Calculated properties

According to r2SCAN+rVV10, Ba(NH3)2Br2 (R-3m) has an isochoric heat capacity (50 K) of 58 J/(mol K), an isochoric heat capacity (100 K) of 103 J/(mol K), an isochoric heat capacity (200 K) of 143 J/(mol K), an isochoric heat capacity (298 K) of 161 J/(mol K), an isochoric heat capacity (600 K) of 189 J/(mol K) and an isochoric heat capacity (1000 K) of 216 J/(mol K).